DFT results

tetragonal barium scandium fluoride BaScF (space group I4/mmm, no. 139)
functional: r2SCAN
volume of the conventional unit cell (60 atoms): 1826 Å³

SrCa3Cu2 (space group P4mm)
functional: r2SCAN
cell volume (6 atoms): 180.4 Å³